DFT results

According to r2SCAN+U, LiBa₄MnW₂O₁₂ (space group P3m1) has a volume of 13.8 A^3/atom. According to r2SCAN+rVV10, C2H5O5P (space group P212121) has a hole effective mass along the c axis of 23 m_e and a hole effective mass along the b axis of 47 m_e. According to r2SCAN+rVV10, CsTl₃Br₈ (cesium thallium bromide) (space group P-3m1) has a centroid of the occupied Br 4p PDOS (E_VBM = 0) of -0.94 eV. According to HSE06, MgAl2O4 spinel (space group Fd-3m) (-1.5% biaxial strain in the (110) plane, other dimensions held) has an electron effective mass m* of 0.39 m_e.